Task: estimate the r2SCAN meta-GGA result for ErAgGe in P6̄2m.
Answer: interband ε2 at 0.5 eV 15, interband ε2 at 0.75 eV 12, interband ε2 at 1 eV 19, interband ε2 at 1.25 eV 24, interband ε2 at 1.5 eV 23 and interband ε2 at 2 eV 18

Task: estimate the r2SCAN meta-GGA result for Ca₂Y₂Pd₃ in R3̄m.
Answer: interband ε2 at 0.5 eV 58, interband ε2 at 0.75 eV 55, interband ε2 at 1 eV 37, interband ε2 at 1.25 eV 21, interband ε2 at 1.5 eV 16 and interband ε2 at 2 eV 12